DFT results

Calculations on cubic Hf2MoAg (Fm-3m) with LDA yield a cell volume V (16 atoms) of 282.6 Å³.
Calculations on trigonal TiWS3Se (P3m1) with LDA yield a unit cell volume of 107.4 Å³, a number of formula units Z of 1 and a volume per atom of 17.90 Å³.
With MACE-MPA-0 (machine-learned potential), we obtain for trigonal Zr3Re8Al (P3m1) a conventional cell volume (Z = 1) of 205.3 Å³.
With PBEsol, we obtain for LaAlO3 (P-6m2) a unit cell volume (5 atoms) of 81.70 Å³ and a volume per atom of 16.34 Å³.
Calculations on monoclinic BaLaAu2 (P21/m) with r2SCAN yield a conventional cell volume (8 atoms) of 240.8 Å³.
With PBEsol, we obtain for hexagonal Ba2NiSi3 (P-62m) a cell volume V of 420.6 Å³ and a number of formula units Z of 3.
Calculations on Mo3Ag (Pm-3n) with PBE yield a conventional cell volume (Z = 2) of 127.9 Å³.
Calculations on rhombohedral Li4CoCuIn2 (R3m) with PBEsol yield a volume of the conventional unit cell (hexagonal axes) of 351.7 Å³ and a number of formula units Z of 3.
Calculations on cubic CeIn3 (Pm-3m) with B3LYP yield a unit cell volume of 111.9 Å³ and a number of atoms in the cell of 4.
With PET-OMat-S (machine-learned potential), we obtain for AgCuNiSn (F-43m) a cell volume of 248.2 Å³ and a number of formula units Z of 4.
With rev-vdW-DF2, we obtain for orthorhombic ZrSnTe4 (Cmc21) a cell volume V of 759.4 Å³ and a number of atoms in the cell of 24.
Calculations on Mn3Fe2Se6 (C2) with r2SCAN yield a volume of the unit cell of 545.2 Å³, a number of atoms in the cell of 22 and a volume per atom of 24.78 Å³.
With PET-OMat-S (machine-learned potential), we obtain for BeZn3Se4 (R3m) a unit cell volume (hexagonal axes, Z = 3) of 529.2 Å³ and a volume per atom of 22.05 Å³.
Calculations on tetragonal ZnCdHg2Te4 (P-42m) with revTPSS yield a unit-cell volume of 267.1 Å³, a number of formula units Z of 1 and a volume per atom of 33.39 Å³.
With PBEsol, we obtain for trigonal Ge7Si (P3m1) a cell volume V of 180.3 Å³ and a number of formula units Z of 1.
With r2SCAN, we obtain for D023 MgAg3 (I4/mmm) a unit cell volume of 278.7 Å³ and a number of atoms in the cell of 16.
Calculations on HfZrO4 (C2/m) with PBE yield a unit-cell volume (24 atoms) of 264.6 Å³.
Calculations on tetragonal MnNi5Fe2 (I4/mmm) with MEAM (force field) yield a unit cell volume (Z = 2) of 182.6 Å³.
With EAM (force field), we obtain for monoclinic Ni3PtCu4 (P2/m) a unit cell volume (8 atoms) of 92.10 Å³.
Calculations on rhombohedral CaLa2ZrO6 (R3) with r2SCAN yield a unit cell volume (hexagonal axes, Z = 3) of 451.0 Å³ and a volume per atom of 15.03 Å³.
With MACE-MPA-0 (machine-learned potential), we obtain for rhombohedral Na2ScO6I (R-3) a volume of the conventional unit cell (hexagonal axes, Z = 3) of 365.6 Å³ and a volume per atom of 12.19 Å³.
With HSE06, we obtain for hexagonal AuAg3 (P-6m2) a volume of the unit cell (Z = 1) of 70.63 Å³.
With PBEsol, we obtain for trigonal VTa2TiN4 (P3m1) a volume of the conventional unit cell of 79.03 Å³ and a number of formula units Z of 1.
With PBE, we obtain for rhombohedral Zn2SeTe (R3m) a unit cell volume (hexagonal axes, 12 atoms) of 319.1 Å³.